First-principles data

When bismuth iron platinum oxide (BiFePtO6) (space group P-31c) (at 300 K) is calculated with r2SCAN+U, the phonon frequency at which cumulative κ_lat reaches 50% of the total is 62 1/cm and the phonon frequency at which cumulative κ_lat reaches 90% of the total is 122 1/cm.
When a-Al0.59Si0.41O1.415N0.193 is calculated with r²SCAN (remark: a learned potential made the glass), the static dielectric constant ε_0 is 6.467.
We ran r²SCAN on Sc6AgZn5 intermetallic (space group Cmmm) and found that its interband ε_2 at 0.5 eV is 28, its interband ε_2 at 0.75 eV is 8.5, its interband ε_2 at 1 eV is 7.4, its interband ε_2 at 1.25 eV is 16, its interband ε_2 at 1.5 eV is 18 and its interband ε_2 at 2 eV is 14.
When lithium tantalum fluoride (LiTaF6) (space group R-3) is calculated with r²SCAN, the CBM effective mass is 29.00 m0.
We ran GGA-PBEsol on Rb2AuAgSe2 (space group C2/m) and found that its cell volume per atom is 35.3 Å^3/atom.
We ran r2SCAN shifted to the HSE06 gap on hafnium nitride (Hf3N4) (space group Pnma) and found that its n_a(589 nm) is 2.96, its refractive index for 589 nm light polarised parallel to the b-axis is 3.10 and its n (E ∥ c, λ = 589 nm) is 3.14.
We ran HSE on Cd2GeSiP4 (space group I-4) and found that its ε_inf is 9.43, its index of refraction is 3.07, its linear birefringence is 0.017, its reflectivity below the band gap is 0.259 and its high-frequency polarizability α_∞ is 30.8 Å³ per formula unit.
When Cu2O7Se2 (space group Pba2) is calculated with r2SCAN+rVV10, the pressure derivative of the band gap is 8.7 meV/GPa, the calculated dE_g/d ln V is -0.31 eV, the calculated change in the smallest direct energy gap per unit volumetric strain is -0.35 eV and the bulk modulus under hydrostatic loading is 36.2 GPa.
When B2AsP (space group I-42d) (at 600 K) is calculated with r²SCAN, the third-order force as a percentage of the second-order force for classical thermal displacements is 15, the Γ_4ph as a percentage of Γ_total for heat-carrying phonons is 9 and the coherences' conductivity κ_C as a percentage of total lattice thermal conductivity is 0.00.
When Re3Se4Te2 (space group P-3m1) is calculated with r2SCAN+rVV10, the lowest zone-center optical phonon frequency (negative if imaginary) is 17.93 1/cm.
We ran HSE06 with spin–orbit coupling on electrons in the conduction band of Li6TeO6 (space group R-3) and found that its 600 K Seebeck coefficient when doped to 1e+18 carriers per cubic centimeter is -515 μV/K, its 600 K Seebeck coefficient when doped to 1e+19 carriers per cubic centimeter is -319 μV/K and its 600 K Seebeck coefficient when doped to 1e+20 carriers per cubic centimeter is -140 μV/K.
We ran r²SCAN on cadmium iron chromium sulfide (CdFeCr4S8) (space group F-43m) and found that its net magnetization is 0.57 μ_B/atom.